We ran DFT (r2SCAN) on trigonal RbSrGaF6 [P312, #149] and found that its quadrupole coupling size (Sr) is 70.4 MHz, its highest NQR line (Sr) is 11.7 MHz, its field gradient Vzz (Ga) is 0.58 ×10²¹ V/m², its field gradient's asymmetry (Ga) is 0.00, its quadrupole coupling size (Ga) is 2.41 MHz and its highest NQR line (Ga) is 1.21 MHz.
We ran DFT (r2SCAN) on hexagonal ScNiIn [P-62m, #189] and found that its quadrupole coupling size (In) is 134 MHz and its highest NQR line (In) is 21.8 MHz.
When monoclinic LaHfSe3 [C2/m, #12] is calculated with r2SCAN+rVV10, the quadrupole coupling size (Hf) is 448 MHz and the highest NQR line (Hf) is 94.2 MHz.
We ran DFT (r2SCAN) on tetragonal CaTcIrSi2 [I-4m2, #119] and found that its quadrupole coupling size (Tc) is 31.6 MHz, its highest NQR line (Tc) is 5.27 MHz, its field gradient Vzz (Si) is -2.55 ×10²¹ V/m² and its field gradient's asymmetry (Si) is 0.93.
We ran r2SCAN+rVV10 on rhombohedral RbLaTeSe [R3m, #160] and found that its quadrupole coupling size (La) is 18.1 MHz, its highest NQR line (La) is 3.87 MHz, its field gradient Vzz (Te) is 1.72 ×10²¹ V/m², its field gradient's asymmetry (Te) is 0.00, its field gradient Vzz (Se) is -0.08 ×10²¹ V/m² and its field gradient's asymmetry (Se) is 0.00.
We ran r2SCAN+rVV10 on ZnSbO2Cl [P21/m] and found that its quadrupole coupling size (Sb) is 409 MHz, its highest NQR line (Sb) is 122 MHz, its field gradient Vzz (Cl) is 11.5 ×10²¹ V/m², its field gradient's asymmetry (Cl) is 0.08, its quadrupole coupling size (Cl) is 22.6 MHz and its highest NQR line (Cl) is 11.3 MHz.
When Ba2Gd(BO3)2Cl [P21/m] is calculated with DFT (r2SCAN), the quadrupole coupling size (Cl) is 2.78 MHz and the highest NQR line (Cl) is 1.51 MHz.
When LiNO3 [R-3c] is calculated with DFT (r2SCAN), the quadrupole coupling size (N) is 0.209 MHz, the highest NQR line (N) is 0.157 MHz, the field gradient Vzz (O) is 21.7 ×10²¹ V/m², the field gradient's asymmetry (O) is 0.84, the quadrupole coupling size (O) is 13.4 MHz and the highest NQR line (O) is 3.64 MHz.
When monoclinic C3H5ClN2O [P21/c, #14] is calculated with r2SCAN+rVV10, the quadrupole coupling size (Cl) is 10.1 MHz and the highest NQR line (Cl) is 5.14 MHz.
We ran r2SCAN+rVV10 on monoclinic Cs2MgHg2Te4 [C2/m, #12] and found that its quadrupole coupling size (Mg) is 11.8 MHz and its highest NQR line (Mg) is 3.51 MHz.
We ran DFT (r2SCAN) on tetragonal Fe2CoPdPt4 [P4mm, #99] and found that its quadrupole coupling size (Pd) is 8.10 MHz and its highest NQR line (Pd) is 2.43 MHz.
When trigonal KNaThCl6 [P-31c, #163] is calculated with r2SCAN+rVV10, the quadrupole coupling size (Na) is 0.153 MHz, the highest NQR line (Na) is 0.076 MHz, the field gradient Vzz (Th) is 4.13 ×10²¹ V/m², the field gradient's asymmetry (Th) is 0.00, the quadrupole coupling size (Th) is 310 MHz and the highest NQR line (Th) is 93.1 MHz.
We ran DFT (r2SCAN) on tetragonal Ca2Pt4InGe3 [P-4m2, #115] and found that its quadrupole coupling size (In) is 154 MHz and its highest NQR line (In) is 25.6 MHz.
We ran r2SCAN+U on tetragonal CaCoF4 [I41/a, #88] and found that its quadrupole coupling size (Co) is 21.0 MHz, its highest NQR line (Co) is 4.51 MHz, its field gradient Vzz (F) is 5.46 ×10²¹ V/m² and its field gradient's asymmetry (F) is 0.08.
We ran r2SCAN+U on orthorhombic RbMn2Ti2O7 [Imm2, #44] and found that its quadrupole coupling size (Mn) is 47.3 MHz, its highest NQR line (Mn) is 14.1 MHz, its field gradient Vzz (Ti) is 4.12 ×10²¹ V/m², its field gradient's asymmetry (Ti) is 0.79, its quadrupole coupling size (Ti) is 24.6 MHz and its highest NQR line (Ti) is 4.92 MHz.
We ran DFT (r2SCAN) on rhombohedral Ni3Ga2Al2 [R-3m, #166] and found that its quadrupole coupling size (Al) is 6.70 MHz and its highest NQR line (Al) is 2.01 MHz.
We ran DFT (r2SCAN) on rhombohedral LiY2TaO6 [R3, #146] and found that its quadrupole coupling size (Ta) is 702 MHz and its highest NQR line (Ta) is 150 MHz.
We ran r2SCAN+rVV10 on monoclinic La6Ge2AsTe3 [C2/m, #12] and found that its quadrupole coupling size (As) is 10.1 MHz and its highest NQR line (As) is 5.45 MHz.
We ran DFT (r2SCAN) on orthorhombic Sc2CoSn6 [Cmmm, #65] and found that its quadrupole coupling size (Co) is 6.34 MHz and its highest NQR line (Co) is 1.36 MHz.
When tetragonal Ba2Sc2Sn2O [I4/mmm, #139] is calculated with DFT (r2SCAN), the quadrupole coupling size (O) is 0.970 MHz and the highest NQR line (O) is 0.291 MHz.
When tetragonal CaMgAgGe2 [I-4m2, #119] is calculated with DFT (r2SCAN), the quadrupole coupling size (Mg) is 4.03 MHz, the highest NQR line (Mg) is 1.21 MHz, the field gradient Vzz (Ag) is -3.94 ×10²¹ V/m², the field gradient's asymmetry (Ag) is 0.00, the field gradient Vzz (Ge) is -6.53 ×10²¹ V/m² and the field gradient's asymmetry (Ge) is 0.41.
We ran r2SCAN+rVV10 on triclinic C10H13BrO4S [P-1, #2] and found that its quadrupole coupling size (Br) is 571 MHz and its highest NQR line (Br) is 286 MHz.
When tetragonal HfNbZn6 [P4/mmm, #123] is calculated with DFT (r2SCAN), the quadrupole coupling size (Nb) is 18.0 MHz and the highest NQR line (Nb) is 3.01 MHz.
We ran DFT (r2SCAN) on trigonal Ca2PtIn6 [P-3m1, #164] and found that its quadrupole coupling size (In) is 114 MHz and its highest NQR line (In) is 18.8 MHz.
When orthorhombic CrCoRh [Cmcm, #63] is calculated with DFT (r2SCAN), the quadrupole coupling size (Co) is 14.8 MHz, the highest NQR line (Co) is 3.13 MHz, the field gradient Vzz (Rh) is -1.93 ×10²¹ V/m² and the field gradient's asymmetry (Rh) is 0.62.
We ran DFT (r2SCAN) on tetragonal Nb2Cr [I4/mmm, #139] and found that its quadrupole coupling size (Cr) is 0.562 MHz and its highest NQR line (Cr) is 0.281 MHz.
We ran r2SCAN+U on monoclinic Cu3GeBr2F6 [C2/m, #12] and found that its quadrupole coupling size (Br) is 172 MHz and its highest NQR line (Br) is 86.4 MHz.
When monoclinic AgSnAsTe3 [P21/m, #11] is calculated with r2SCAN+rVV10, the quadrupole coupling size (As) is 26.9 MHz and the highest NQR line (As) is 14.3 MHz.
When tetragonal NiRhZnGe [I-4m2, #119] is calculated with DFT (r2SCAN), the quadrupole coupling size (Ge) is 19.0 MHz and the highest NQR line (Ge) is 3.17 MHz.
We ran DFT (r2SCAN) on HfMnSi [P-62m] and found that its quadrupole coupling size (Mn) is 12.1 MHz and its highest NQR line (Mn) is 3.62 MHz.
We ran DFT (r2SCAN) on orthorhombic Ti2Mn2Sn [Cmmm, #65] and found that its quadrupole coupling size (Mn) is 27.6 MHz, its highest NQR line (Mn) is 8.20 MHz, its field gradient Vzz (Sn) is 17.1 ×10²¹ V/m² and its field gradient's asymmetry (Sn) is 0.93.
We ran DFT (r2SCAN) on tetragonal Ca2PtN2 [I4/mmm, #139] and found that its quadrupole coupling size (N) is 1.16 MHz and its highest NQR line (N) is 0.894 MHz.